Formula; Symmetry; Theory; Result
YTi2Ga4; I4/mmm; r2SCAN meta-GGA; "4d-projected local density of states at the Fermi level per eV per yttrium atom 0.45; 3d-projected local density of states at the Fermi level per eV per titanium atom 1.06; 4s-projected local density of states at the Fermi level per eV per gallium atom 0.018; 4p-projected local density of states at the Fermi level per eV per gallium atom 0.19"
Al₃VHf₂; P6₃/mmc; r2SCAN meta-GGA; "5d-projected local density of states at the Fermi level per eV per hafnium atom 0.36; 3d-projected local density of states at the Fermi level per eV per vanadium atom 0.45; 3p-projected local density of states at the Fermi level per eV per aluminum atom 0.073"
Rh₄Fe₃Cr₂; C2/m; r2SCAN meta-GGA; "3d-projected local density of states at the Fermi level per eV per chromium atom 0.87; 3d-projected local density of states at the Fermi level per eV per iron atom 0.69; 4d-projected local density of states at the Fermi level per eV per rhodium atom 0.57"
InTiZr₆; P4/mmm; r2SCAN meta-GGA; "4d-projected local density of states at the Fermi level per eV per zirconium atom 1.08; 3d-projected local density of states at the Fermi level per eV per titanium atom 1.24; 5s-projected local density of states at the Fermi level per eV per indium atom 0.030; 5p-projected local density of states at the Fermi level per eV per indium atom 0.41"
GaIrRuSi; F4̄3m; r2SCAN meta-GGA; "4d-projected local density of states at the Fermi level per eV per ruthenium atom 0.21; 5d-projected local density of states at the Fermi level per eV per iridium atom 0.13; 4s-projected local density of states at the Fermi level per eV per gallium atom 0.047; 4p-projected local density of states at the Fermi level per eV per gallium atom 0.031; 3p-projected local density of states at the Fermi level per eV per silicon atom 0.027"
Cu₅BaP₃; Cmcm; r2SCAN meta-GGA; "5d-projected local density of states at the Fermi level per eV per barium atom 0.19; 3d-projected local density of states at the Fermi level per eV per copper atom 0.20; 3p-projected local density of states at the Fermi level per eV per phosphorus atom 0.54"
Ni5SbAs; P4/mmm; r2SCAN meta-GGA; "3d-projected local density of states at the Fermi level per eV per nickel atom 0.82; 5s-projected local density of states at the Fermi level per eV per antimony atom 0.042; 5p-projected local density of states at the Fermi level per eV per antimony atom 0.51; 4s-projected local density of states at the Fermi level per eV per arsenic atom 0.065; 4p-projected local density of states at the Fermi level per eV per arsenic atom 0.36"
NiNb₂Ge; P2₁/m; r2SCAN meta-GGA; "4d-projected local density of states at the Fermi level per eV per niobium atom 0.97; 3d-projected local density of states at the Fermi level per eV per nickel atom 0.95; 4s-projected local density of states at the Fermi level per eV per germanium atom 0.009; 4p-projected local density of states at the Fermi level per eV per germanium atom 0.14"
Hg₃Rb₅F₁₂; P6̄2m; r2SCAN meta-GGA; "5d-projected local density of states at the Fermi level per eV per mercury atom 0.84; 2p-projected local density of states at the Fermi level per eV per fluorine atom 0.43"
GaAuMg₄; R3̄m; r2SCAN meta-GGA; "5d-projected local density of states at the Fermi level per eV per gold atom 0.023; 4s-projected local density of states at the Fermi level per eV per gallium atom 0.048; 4p-projected local density of states at the Fermi level per eV per gallium atom 0.80"
RhRuMnHf; F4̄3m; r2SCAN meta-GGA; "5d-projected local density of states at the Fermi level per eV per hafnium atom 0.47; 3d-projected local density of states at the Fermi level per eV per manganese atom 0.27; 4d-projected local density of states at the Fermi level per eV per ruthenium atom 0.57; 4d-projected local density of states at the Fermi level per eV per rhodium atom 0.31"
ScMnCa₂O₆; P2₁/c; r2SCAN+U; "3d-projected local density of states at the Fermi level per eV per calcium atom 0.076; 3d-projected local density of states at the Fermi level per eV per manganese atom 0.62; 3d-projected local density of states at the Fermi level per eV per scandium atom 0.046; 2p-projected local density of states at the Fermi level per eV per oxygen atom 1.11"
Bi₂Pt₂Ba; I4/mmm; r2SCAN+rVV10; "5d-projected local density of states at the Fermi level per eV per barium atom 0.37; 5d-projected local density of states at the Fermi level per eV per platinum atom 0.32; 6s-projected local density of states at the Fermi level per eV per bismuth atom 0.048; 6p-projected local density of states at the Fermi level per eV per bismuth atom 0.40"
PtRhCoHf; Pmmm; r2SCAN meta-GGA; "5d-projected local density of states at the Fermi level per eV per hafnium atom 0.21; 3d-projected local density of states at the Fermi level per eV per cobalt atom 0.67; 4d-projected local density of states at the Fermi level per eV per rhodium atom 0.25; 5d-projected local density of states at the Fermi level per eV per platinum atom 0.12"
Zn₄NbTi₅; P4/mmm; r2SCAN meta-GGA; "3d-projected local density of states at the Fermi level per eV per titanium atom 0.72; 4d-projected local density of states at the Fermi level per eV per niobium atom 0.48; 3d-projected local density of states at the Fermi level per eV per zinc atom 0.009"
RhSr₂; Pnma; r2SCAN meta-GGA; "4d-projected local density of states at the Fermi level per eV per strontium atom 0.45; 4d-projected local density of states at the Fermi level per eV per rhodium atom 0.33"
SnZnY₂Ge; Pmmn; r2SCAN meta-GGA; "4d-projected local density of states at the Fermi level per eV per yttrium atom 0.40; 3d-projected local density of states at the Fermi level per eV per zinc atom 0.007; 5s-projected local density of states at the Fermi level per eV per tin atom 0.006; 5p-projected local density of states at the Fermi level per eV per tin atom 0.17; 4s-projected local density of states at the Fermi level per eV per germanium atom 0.005; 4p-projected local density of states at the Fermi level per eV per germanium atom 0.14"
Cu₂Ti; Cmcm; r2SCAN meta-GGA; "3d-projected local density of states at the Fermi level per eV per titanium atom 0.61; 3d-projected local density of states at the Fermi level per eV per copper atom 0.050"
SnZn₃La₂; Fmmm; r2SCAN meta-GGA; "5d-projected local density of states at the Fermi level per eV per lanthanum atom 1.07; 4f-projected local density of states at the Fermi level per eV per lanthanum atom 0.083; 3d-projected local density of states at the Fermi level per eV per zinc atom 0.009; 5s-projected local density of states at the Fermi level per eV per tin atom 0.010; 5p-projected local density of states at the Fermi level per eV per tin atom 0.11"
GaMnCrC; R3m; r2SCAN meta-GGA; "3d-projected local density of states at the Fermi level per eV per chromium atom 0.78; 3d-projected local density of states at the Fermi level per eV per manganese atom 0.15; 4s-projected local density of states at the Fermi level per eV per gallium atom 0.014; 4p-projected local density of states at the Fermi level per eV per gallium atom 0.11; 2p-projected local density of states at the Fermi level per eV per carbon atom 0.088"
AuCr₄V₅; P4/mmm; r2SCAN meta-GGA; "3d-projected local density of states at the Fermi level per eV per vanadium atom 0.97; 3d-projected local density of states at the Fermi level per eV per chromium atom 0.47; 5d-projected local density of states at the Fermi level per eV per gold atom 0.12"
Y₁₀Ge₃Sb₃; P6̄2m; r2SCAN meta-GGA; "4d-projected local density of states at the Fermi level per eV per yttrium atom 0.89; 4s-projected local density of states at the Fermi level per eV per germanium atom 0.005; 4p-projected local density of states at the Fermi level per eV per germanium atom 0.081; 5s-projected local density of states at the Fermi level per eV per antimony atom 0.006; 5p-projected local density of states at the Fermi level per eV per antimony atom 0.064"
RhMg₆; Cmcm; r2SCAN meta-GGA; 4d-projected local density of states at the Fermi level per eV per rhodium atom 0.42
Ca2Pd5Al2Sn; P4/mbm; r2SCAN meta-GGA; "3d-projected local density of states at the Fermi level per eV per calcium atom 0.27; 4d-projected local density of states at the Fermi level per eV per palladium atom 0.20; 3p-projected local density of states at the Fermi level per eV per aluminum atom 0.47; 5s-projected local density of states at the Fermi level per eV per tin atom 0.11; 5p-projected local density of states at the Fermi level per eV per tin atom 0.38"